Simulation summary

PBE predicts that TaZrC2 [P4/mmm] has a unit-cell volume of 48.03 Å³ and a number of formula units Z of 1. TM predicts that In2Al2N3As [Pmm2, no. 25] has a unit-cell volume of 122.1 Å³ and a number of formula units Z of 1. r2SCAN+rVV10 gives CoAlCrS4 [P3m1, no. 156] a unit-cell volume (Z = 1) of 129.9 Å³. r2SCAN predicts that MnRhAs2 [Pmn2_1, no. 31] has a unit-cell volume (Z = 2) of 129.8 Å³ and a volume per atom of 16.23 Å³. SevenNet-0 (machine-learned potential) gives La2Pd4GeSb3 [P-4m2, no. 115] a unit-cell volume of 224.2 Å³ and a number of formula units Z of 1. r2SCAN predicts that Sb2O3 [P4_12_12, no. 92] has a unit-cell volume of 401.8 Å³, a number of formula units Z of 4 and a volume per atom of 20.09 Å³. r2SCAN gives K2CaNb2O7 [I4/mmm, no. 139] a unit-cell volume of 339.8 Å³ and a number of formula units Z of 2. r2SCAN gives CoPdB [Fdd2] a unit-cell volume of 512.2 Å³ and a number of formula units Z of 16. PET-OMat-S (machine-learned potential) gives VZrS4 [I-4, no. 82] a unit-cell volume (Z = 2) of 342.6 Å³. PBE gives half-Heusler LiMgSb a unit-cell volume of 295.9 Å³, a number of formula units Z of 4 and a volume per atom of 24.66 Å³. PBEsol predicts that Sr2PbH8 [C2/m, no. 12] has a unit-cell volume (Z = 2) of 324.6 Å³ and a volume per atom of 14.75 Å³. r2SCAN+rVV10 predicts that In2Te [P4/nmm, no. 129] has a unit-cell volume of 175.0 Å³ and a number of formula units Z of 2. PBEsol gives In2Ga3AsN4 [P1, no. 1] a unit-cell volume of 147.4 Å³ and a number of atoms in the cell of 10. r2SCAN+rVV10 predicts that GeTi4S7Se3 [P3m1, no. 156] has a unit-cell volume (Z = 1) of 304.5 Å³. r2SCAN gives Mg2ZnS3 [Cmc2_1, no. 36] a unit-cell volume (Z = 4) of 519.4 Å³. PET-OMat-S+D3(BJ) (machine-learned potential) gives ZnGeP2 [Pna21] a unit-cell volume of 316.1 Å³, a number of atoms in the cell of 16 and a volume per atom of 19.76 Å³.